Co6Al5Ga3 [Pm] by GGA-PBEsol → formation energy -0.44 eV per atom
Cs2CeI6 [Fm-3m] by r²SCAN+rVV10 → mean Bader charge (Cs) 0.85 e, mean Bader charge (Ce) 1.84 e, mean Bader charge (I) -0.59 e
NiSc7Br12 [R-3] by r²SCAN+rVV10 → electron effective mass 1.90 electron masses
WFe14Si [Cmmm] by r²SCAN → magnetisation 2.10 T, spin polarisation at Fermi level -30 %
Hg(OH)F [P212121] by r²SCAN → largest longitudinal e 0.02 C/m², largest longitudinal d 1.0 pC/N, largest shear d 3.8 pC/N, size of hydrostatic d 0.0 pC/N, largest longitudinal g 12.8 mV m/N, largest thickness coupling k2 0.0 %
Ba3WO6 [P21/c] by r²SCAN → mean Bader basin volume (Ba) 23.8 Å³, mean Bader basin volume (W) 8.7 Å³, mean Bader basin volume (O) 14.9 Å³
NaZn2AlSe4 [Aem2] by PET-OMAD-S (machine-learned potential) → formation energy -0.77 eV per atom
PdAgZn4 [F-43m] by r²SCAN → states at the Fermi level per eV per atom of its element (Pd 4d) 0.19, states at the Fermi level per eV per atom of its element (Ag 4d) 0.049, states at the Fermi level per eV per atom of its element (Zn 3d) 0.007
Co3V2O8 [Cmc21] by r²SCAN+U → nearest neighbours (V–O) 1.70 Å, nearest neighbours (Co–O) 2.03 Å
Rb2HgC4N4 [I41/amd], C_N (q = 0), 44-atom cell, from the pure elements by MACE-MPA-0 (machine-learned potential) → formation energy 3.24 eV
Sn4TeS3 [Pm], V_Sn (q = 0) by r²SCAN+rVV10 → change of the net moment by a vacancy 0.00 μB
CoNiSi4 [P4/mmm] by r²SCAN → electron phonon coupling lambda 0.22, three lowest branches share of lambda 32 %, superconducting temperature 0.00 K, superconducting temperature anisotropic 0.00 K, Sommerfeld coefficient with phonon enhancement 3.0 mJ/(K² mol of formula units), states of both spins at Fermi level 0.17 per eV per atom
CaInGa6 [Pmm2] by r²SCAN → shear modulus 18.6 GPa, Young's modulus 49.9 GPa, Poisson ratio 0.34, density 5.78 g/cm³, hydrostatic bulk modulus 52.8 GPa, universal anisotropy index 1.1
Mg9InGa2 [P4/mmm] by HSE → formation energy -0.08 eV per atom
Mn3Al5 [I4/mmm], (001) surface plane, top layer 2 Al, then 2 Mn by r²SCAN → work function 4.33 eV
YAgSe2 [P212121], H_i, in the growth that favours it most by r²SCAN with HSE06 band edges → formation energy with Fermi level in mid gap 1.71 eV
beta-Si3N4, Mg_Si-O_i complex by r²SCAN (remark: Mg_Si–O_i(0) can rearrange into a lower defect; Mg_Si–O_i can rearrange into a lower defect) → binding energy (positive if they attract) (Mg_Si(0) + O_i(0) → Mg_Si–O_i(0)) 1.07 eV
V3Se5 [P-1] by r²SCAN+rVV10 → magnetic moment 0.62 μB per atom
SrZnAs2O7 [P21/c], at 300 K by r²SCAN → lattice thermal conductivity within one 100 nm grain (a) 1.9 W/(m K), lattice thermal conductivity within one 100 nm grain (b) 1.8 W/(m K), lattice thermal conductivity within one 100 nm grain (c) 1.6 W/(m K)
Hf2CS MAX phase [P63/mmc] by r²SCAN → interband ε2 (3 eV) 8.8, interband ε2 (5 eV) 6.8
K3Na2OsO6 [C2/m] by r²SCAN → energy above hull 8 meV/atom, cohesive energy 4.06 eV/atom, density 4.36 g/cm³, formation energy with spin-orbit coupling -1.570 eV/atom
K2LiUTe4 [P2/m] by r²SCAN+rVV10 shifted to the HSE06 gap → refractive index at 589 nm (along b) 2.57, refractive index at 589 nm (at 45° from c) 2.46, refractive index at 589 nm (at 28° from a) 2.97
V3PtN [C2/m] by r²SCAN → formation energy -0.84 eV per atom
Cs2CeCl6 [P-3m1], (01-11) surface plane, top layer 2 Cl, then Cl, from the bulk band edges by r²SCAN+rVV10 → surface ionization energy 7.81 eV
C4H14N2O6S2Zn [C2/c] by r²SCAN+rVV10 → quadrupole coupling size (Zn) 7.78 MHz, highest NQR line (Zn) 2.28 MHz, field gradient Vzz (S) -21.0 ×10²¹ V/m², field gradient's asymmetry (S) 0.13, quadrupole coupling size (S) 35.2 MHz, highest NQR line (S) 17.6 MHz
Na3B6O10Br [Pnma] by r²SCAN → volume 11.9 Å³ per atom
Bi2OSe2 [P4/nmm] by r²SCAN+SOC (remark: The undoped crystal's own electrons and holes change the coefficient by 10 μV/K or more up to 10¹⁹ per cm³ at 600 K and up to 10²⁰ at 900 K, and the second set's often at heavier doping and lower temperature too. Those values, of which some even have their sign reversed, hang on the gap, and on giving electrons and holes the same relaxation time. r2SCAN usually makes a gap too narrow. HSE06 gives these bands a gap of 0.48 eV) → undoped Seebeck coefficient (300 K) -191 μV/K, undoped Seebeck coefficient (600 K) -118 μV/K, undoped Seebeck coefficient (900 K) -89 μV/K
ScNi4Au [F-43m], (210) surface plane by r²SCAN → surface energy 2.15 J/m²
ScHfN [P3m1] by GGA-PBEsol → elastic constant C13 66.84 GPa, elastic constant C33 253.2 GPa, elastic constant C44 11.29 GPa, Drude plasma energy (mean over directions) 3.193 eV, Drude plasma energy (in the basal plane) 3.498 eV, Drude plasma energy (along c) 2.472 eV
MgZn7Se8 [F-43m] by r²SCAN → electron density of states mass 0.14 m_e, effective density of conduction states at 300 K 1.3e+18 per cm³, distance to the next conduction band 1.06 eV, hole mass 0.71 m_e, hole density of states mass 2.2 m_e, effective density of valence states at 300 K 7.9e+19 per cm³
In2AlNAs2 [I-4m2], +1% biaxial strain in the (001) plane, other dimensions held by r²SCAN → energy relative to the unstrained cell 2.339 meV/atom, mean in-plane stress, positive in tension 1.787 GPa
CsAg(NO3)2 [C2/m], electrons by r²SCAN+SOC → highest power factor over relaxation time (300 K) 11 ×10¹⁰ W/(m K² s), highest power factor over relaxation time (600 K) 15 ×10¹⁰ W/(m K² s), highest power factor over relaxation time (900 K) 16 ×10¹⁰ W/(m K² s)